According to HSE06 hybrid DFT, scandium hafnium aluminum carbide (Sc2HfAlC) (P4/mmm, #123) has a unit-cell volume of 89.29 Å³ and a number of formula units Z of 1.
At the DFT (PBEsol) level, SrCu3S2O2 (Amm2) shows a unit-cell volume of 271.6 Å³ and a number of atoms in the cell of 16.
At the SevenNet-l3i5 (machine-learned potential) level, A15 PtV3 shows a unit cell volume of 111.7 Å³, a number of formula units Z of 2 and a volume per atom of 13.96 Å³.
At the r2SCAN meta-GGA level, lithium barium scandium sulfide (LiBaScS3) (Cmcm, #63) shows a cell volume (Z = 4) of 522.0 Å³.
At the r2SCAN+rVV10 level, magnesium aluminum selenide (MgAl2Se4) (R-3m, #166) shows a cell volume (hexagonal axes) of 501.9 Å³ and a number of formula units Z of 3.
At the BEEF-vdW level, 1T-palladium ditelluride shows a unit cell volume (Z = 1) of 78.49 Å³.
According to rev-vdW-DF2, intermetallic LaY2In (P4/mmm, #123) has a conventional cell volume of 121.9 Å³ and a number of formula units Z of 1.
According to PET-OMat-S (machine-learned potential), barium tin sulfide (Ba3SnS4) (P4/mmm, #123) has a unit cell volume (Z = 1) of 254.1 Å³ and a volume per atom of 31.76 Å³.
At the DFT (PBEsol) level, Cd5SSe4 (I-4) shows a unit cell volume (20 atoms) of 548.0 Å³.
According to r2SCAN meta-GGA, intermetallic Ba5In (P4/mmm, #123) has a cell volume V of 343.8 Å³, a number of atoms in the cell of 6 and a volume per atom of 57.31 Å³.
According to r2SCAN meta-GGA, intermetallic SrY2Ir2 (I4/mmm, #139) has a unit cell volume (10 atoms) of 257.3 Å³ and a volume per atom of 25.73 Å³.
At the DFT (PBEsol) level, yttrium gallium scandium nitride (Y4GaScN6) (C2/m, #12) shows a unit-cell volume (24 atoms) of 315.2 Å³ and a volume per atom of 13.13 Å³.
According to PET-MAD-S 1.6 (machine-learned potential), Cu2GeHgSeTe3 (Cm, #8) has a cell volume V (Z = 2) of 437.2 Å³.
According to DFT (PBEsol), SrPdSiGe2 (Fmm2) has a unit cell volume (20 atoms) of 389.4 Å³.
At the SCAN+rVV10 level, B7N4Sb3 (I-4m2) shows a conventional cell volume of 308.5 Å³ and a number of atoms in the cell of 28.
At the DFT (PBEsol) level, intermetallic BaGa3Al (I4mm, #107) shows a unit cell volume (10 atoms) of 220.6 Å³.
According to r2SCAN meta-GGA, lanthanum nickel titanium oxide (La2NiTiO6) (P-1, #2) has a unit-cell volume (40 atoms) of 485.6 Å³.
According to r2SCAN+rVV10, lithium thallium gadolinium chloride (LiTl2GdCl6) (P-1, #2) has a cell volume (10 atoms) of 264.1 Å³.
According to r2SCAN meta-GGA, yttrium palladium antimonide (Y5Pd2Sb) (I4/mcm, #140) has a unit cell volume of 823.4 Å³, a number of atoms in the cell of 32 and a volume per atom of 25.73 Å³.
At the HSE06 hybrid DFT level, AuCd2AlSe4 (I-42m) shows a cell volume of 425.1 Å³ and a number of atoms in the cell of 16.
At the DFT-LDA level, BiInO3 (bismuth indate) (R3c, #161) shows a unit cell volume (hexagonal axes, Z = 6) of 424.6 Å³.
At the DFT (PBEsol) level, intermetallic NaSrBi (P-62m, #189) shows a unit-cell volume (9 atoms) of 293.8 Å³.
According to SCAN, AsBr2Ca3Cl (P4/mmm, #123) has a unit cell volume of 200.3 Å³ and a number of formula units Z of 1.
At the MACE-MPA-0 (machine-learned potential) level, intermetallic Fe5RhCu2 (I4/mmm, #139) shows a cell volume of 198.9 Å³ and a number of atoms in the cell of 16.